r2SCAN run on Ba3AuIn3Ge2 (P-62m) finished: interband ε_2 at 3 eV = 10, interband ε_2 at 5 eV = 4.8
r2SCAN run on In1 Pt3 Sn2 Y3 (Amm2, No. 38) finished: interband ε_2 at 0.5 eV = 13, interband ε_2 at 0.75 eV = 9.4, interband ε_2 at 1 eV = 9.6, interband ε_2 at 1.25 eV = 20, interband ε_2 at 1.5 eV = 27, interband ε_2 at 2 eV = 20
r2SCAN run on Mo2Ru3Ga (P4/mmm) finished: interband ε_2 at 0.5 eV = 42, interband ε_2 at 0.75 eV = 31, interband ε_2 at 1 eV = 35, interband ε_2 at 1.25 eV = 34, interband ε_2 at 1.5 eV = 35, interband ε_2 at 2 eV = 39
r2SCAN run on Ga4 Ir1 Ni2 Sr1 (R-3m, No. 166) finished: interband ε_2 at 0.5 eV = 17, interband ε_2 at 0.75 eV = 29, interband ε_2 at 1 eV = 23, interband ε_2 at 1.25 eV = 20, interband ε_2 at 1.5 eV = 25, interband ε_2 at 2 eV = 14
r2SCAN run on Pt4 Rh2 W1 (C2/m, No. 12) finished: interband ε_2 at 0.5 eV = 145, interband ε_2 at 0.75 eV = 100, interband ε_2 at 1 eV = 83, interband ε_2 at 1.25 eV = 67, interband ε_2 at 1.5 eV = 49, interband ε_2 at 2 eV = 42
r2SCAN run on Ag1 Ca6 In1 (I4/mmm, No. 139) finished: interband ε_2 at 0.5 eV = 71, interband ε_2 at 0.75 eV = 36, interband ε_2 at 1 eV = 23, interband ε_2 at 1.25 eV = 19, interband ε_2 at 1.5 eV = 8.7, interband ε_2 at 2 eV = 3.8
r2SCAN run on Ga1 Mg1 Pt1 Ru1 (Pmmm, No. 47) finished: interband ε_2 at 0.5 eV = 22, interband ε_2 at 0.75 eV = 25, interband ε_2 at 1 eV = 25, interband ε_2 at 1.25 eV = 19, interband ε_2 at 1.5 eV = 18, interband ε_2 at 2 eV = 20
r2SCAN run on La2PdGa7 (P4mm) finished: interband ε_2 at 3 eV = 17, interband ε_2 at 5 eV = 7.6
r2SCAN run on Rh1 Sn2 Ti6 (P-62m, No. 189) finished: interband ε_2 at 0.5 eV = 47, interband ε_2 at 0.75 eV = 34, interband ε_2 at 1 eV = 30, interband ε_2 at 1.25 eV = 31, interband ε_2 at 1.5 eV = 27, interband ε_2 at 2 eV = 18
r2SCAN run on Ba1 La1 Pd4 (F-43m, No. 216) finished: interband ε_2 at 0.5 eV = 21, interband ε_2 at 0.75 eV = 15, interband ε_2 at 1 eV = 30, interband ε_2 at 1.25 eV = 35, interband ε_2 at 1.5 eV = 20, interband ε_2 at 2 eV = 18
r2SCAN run on Al1 Cu1 Ga2 Ir2 Zr3 (Amm2, No. 38) finished: interband ε_2 at 0.5 eV = 18, interband ε_2 at 0.75 eV = 27, interband ε_2 at 1 eV = 37, interband ε_2 at 1.25 eV = 40, interband ε_2 at 1.5 eV = 37, interband ε_2 at 2 eV = 23
r2SCAN run on Ga3 Pt2 Ru1 Sc3 (P-62m, No. 189) finished: interband ε_2 at 3 eV = 19, interband ε_2 at 5 eV = 9.1